First-principles data

- NaO₃Br (space group P2₁3, cubic): SevenNet-l3i5 (machine-learned potential) unit cell volume (Z = 4) 317.2 Å³, volume per atom 15.86 Å³
- HfTiF₈ (space group P2, monoclinic): PET-MAD-S 1.6+D3(BJ) (machine-learned potential) unit cell volume 137.5 Å³, number of atoms in the cell 10, volume per atom 13.75 Å³
- AgV₂S₄ (space group P3m1, trigonal): r2SCAN+rVV10 unit cell volume (Z = 1) 118.9 Å³
- MgCdHgSe₃ (space group P3m1, trigonal): DFT-r2SCAN unit cell volume (6 atoms) 169.6 Å³
- Na₂Hg₂CaBi₂ (space group R-3m, rhombohedral): DFT-r2SCAN unit cell volume (hexagonal axes) 630.6 Å³, number of formula units Z 3
- marcasite-type ruthenium diantimonide: vdW-DF-C09 unit cell volume 129.9 Å³, number of formula units Z 2
- GeSi₉C₂ (space group Pmm2, orthorhombic): DFT-HSE06 unit cell volume 197.6 Å³, number of formula units Z 1
- CeOs₂RhB₂ (space group Cmmm, orthorhombic): DFT-r2SCAN unit cell volume (12 atoms) 160.6 Å³
- MgLa3O (space group Pm-3m): vdW-DF3-opt2 unit cell volume 131.7 Å³, number of atoms in the cell 5
- filled skutterudite LaRu₄P₁₂: DFT-PBE unit cell volume (Z = 2) 532.5 Å³, volume per atom 15.66 Å³
- KAgCl₃ (space group R-3c, rhombohedral): DFT (LDA) unit cell volume (hexagonal axes) 702.5 Å³, number of formula units Z 6
- Mg₂ZnCd₃Se₄Te₂ (space group Cm, monoclinic): DFT-r2SCAN unit cell volume 693.2 Å³, number of formula units Z 2
- Gd2YO3ClF2 (space group P-3m1): r2SCAN+rVV10 unit cell volume 280.3 Å³, number of atoms in the cell 18
- Cs₂FCl (space group R-3m, rhombohedral): DFT-PBEsol unit cell volume (hexagonal axes) 391.9 Å³, number of atoms in the cell 12
- vacancy-ordered double perovskite cesium zirconium bromide (space group Fm-3m, cubic): DFT (LDA) unit cell volume 1152 Å³, number of formula units Z 4
- C15H18N4O3 (space group P21): r2SCAN+rVV10 unit cell volume (80 atoms) 697.6 Å³, volume per atom 8.720 Å³
- Tl₂Cu₂S₃ (space group Pnma, orthorhombic): DFT-r2SCAN unit cell volume (28 atoms) 619.9 Å³
- Sr₂CaAg₆ (space group P6/mmm, hexagonal): DFT-PBEsol unit cell volume (9 atoms) 221.0 Å³
- Sr2FeWO6 (space group P4cc): r2SCAN+U unit cell volume (20 atoms) 258.8 Å³
- Cs₃TeO₄F (space group I4/mcm, tetragonal): DFT-PBEsol unit cell volume 830.6 Å³, number of formula units Z 4
- Ag₄ZrF₁₀ (space group I4/m, tetragonal): DFT-r2SCAN unit cell volume (Z = 2) 402.3 Å³
- chromium germanium carbide (space group Pmmn, orthorhombic): DFT-r2SCAN unit cell volume 95.84 Å³, number of atoms in the cell 8
- TiRe₃S₅Te₃ (space group P3m1, trigonal): r2SCAN+D3(BJ) unit cell volume (12 atoms) 246.9 Å³
- Ag₂PtBr₆ (space group R-3, rhombohedral): r2SCAN+rVV10 unit cell volume (hexagonal axes) 703.1 Å³, number of formula units Z 3
- HfNi₂Pt (space group P4/mmm, tetragonal): DFT-r2SCAN unit cell volume (4 atoms) 55.36 Å³
- RuAl₂ (space group I4/mmm, tetragonal): PET-OMAD-S (machine-learned potential) unit cell volume 81.96 Å³, number of atoms in the cell 6
- Ti₂Hg₂N (space group P-3m1, trigonal): DFT-r2SCAN unit cell volume (5 atoms) 78.15 Å³
- KNaHg₂Br₆ (space group R-3, rhombohedral): DFT-HSE06 unit cell volume (hexagonal axes) 1088 Å³, number of formula units Z 3
- BaHfSe3 (space group Cmcm): DFT-r2SCAN unit cell volume 593.5 Å³, number of formula units Z 4
- Pd4Au7 (space group P-1): EAM (force field) unit cell volume 177.6 Å³, number of atoms in the cell 11, volume per atom 16.14 Å³
- HfTa2C2 (space group Immm): PET-OMAD-S (machine-learned potential) unit cell volume (10 atoms) 134.2 Å³
- ZnMnGa₄S₈ (space group P-4, tetragonal): DFT-r2SCAN unit cell volume 299.5 Å³, number of atoms in the cell 14